DFT results

CoRh2O4 [Fd-3m]
functional: mBJ
total magnetic moment per formula unit: 0.00 μB

FeCo2Sb3O12 [P2_12_12]
functional: r²SCAN+U
magnetic moment: 0.00 μB per formula unit

W3Ga2Li2TeO16 [P2]
functional: r²SCAN
magnetic moment: 0.00 μB/formula unit

CuLuS2 [Pnma]
functional: GGA-PBE
magnetic moment: 0.00 μB/formula unit